Calculated properties

Q: What does GW (G0W0 from r2SCAN) give for LiErO2 in P21/c (remark: 4f levels left out)?
A: The computed Eg (direct) is 6.62 eV, the quasiparticle renormalization factor Z at the VBM is 0.78 and the quasiparticle residue at the bottom of the conduction band is 0.85.

Q: What does r²SCAN give for Sc3ZrN4 in #65?
A: The bulk elastic modulus is 226 GPa.

Task: estimate the r²SCAN result for SrNiSi2 in #63 (remark: metallic, and in good metals electrons carry most of the heat).
Answer: ratio of bulk modulus to shear modulus 1.60, P-wave velocity VP 5.98 km/s, speed of sound (transverse waves) 3.49 km/s, average sound velocity 3.87 km/s, TD 438 K and lower limit of lattice thermal conductivity 1.0 W/m-K

Q: What does r2SCAN with HSE06 band edges give for Li_Ca in gittinsite (CaZrSi2O7) (under the most favorable growth conditions for the defect) (remark: further charges may be stable)?
A: The midgap formation energy is 0.07 eV.

Q: What does HSE06 give for C11H10F2O2 in P-1?
A: The computed Eg (direct) is 3.36 eV and the computed band gap with SOC is 3.30 eV.

Q: What does r²SCAN give for Ca3Zn4Al2 in #12?
A: The C44 is 38.1 GPa, the C55 is 21.0 GPa, the C66 is 41.5 GPa, the C15 is -14.3 GPa, the C25 is 6.4 GPa and the C35 is -14.2 GPa.

Q: What does r²SCAN give for BeCo2O4 in #227?
A: The modulus of elasticity in shear is 145 GPa and the Young's modulus E is 364 GPa.

Q: What does r²SCAN give for AgAuF4 in #140?
A: The pressure coefficient dω/dp of the highest optical phonon is 2.9 cm-1/GPa, the mode Grüneisen parameter γ(ω_max) is 0.27, the smallest Gruneisen parameter of phonon modes at 50 cm-1 and above is -0.03 and the B is 52 GPa.

Q: What does r2SCAN+rVV10 give for BN in #160?
A: The bulk elastic modulus is 395 GPa.
As measured, BN (cubic, F-43m) has a bulk modulus of 369 GPa.

Q: What does r2SCAN + SOC give for holes in La2N2S in C2/c (remark: The undoped crystal's own electrons and holes change the coefficient by 10 μV/K or more up to 10¹⁹ per cm³ at 900 K, and the second set's often at heavier doping and lower temperature too. Those values hang on the gap, and on giving electrons and holes the same relaxation time. r2SCAN usually makes a gap too narrow. HSE06 gives these bands a gap of 1.26 eV)?
A: The Seebeck coefficient α for a doping density of 1e+18/cm³ at 300 K is 619 μV K⁻¹, the Seebeck coefficient α for a doping density of 1e+19/cm³ at 300 K is 421 μV K⁻¹, the Seebeck coefficient α for a doping density of 1e+20/cm³ at 300 K is 230 μV K⁻¹ and the Seebeck coefficient α for a doping density of 1e+21/cm³ at 300 K is 65 μV K⁻¹.

Task: estimate the HSE06 result for beta-B2O3 in Cmc21.
Answer: κph(300 K) along a from HSE06 Boltzmann transport calculations 127.43 W/m-K, κL along b at 300 K (BTE, HSE06) 111.51 W/m-K, κL along c at 300 K (HSE06, phonon BTE) 128.08 W/m-K, thermal-conductivity-weighted median phonon mean free path at 300 K from HSE06 BTE calculations 183.0 nm, mean phonon thermal conductivity κph at 300 K for isotopically pure material (Boltzmann transport, HSE06) 125.60 W/m-K and four-phonon scattering fraction for heat-carrying phonons at 300 K (BTE, HSE06) 2.2 %
Experiment gives B2O3 (amorphous) a thermal conductivity of 0.58 W/(m K) (300 K).

Q: What does GLLB-SC give for Ba3STe2 in #164?
A: The mh* (harmonic average over directions) is 0.553 m0.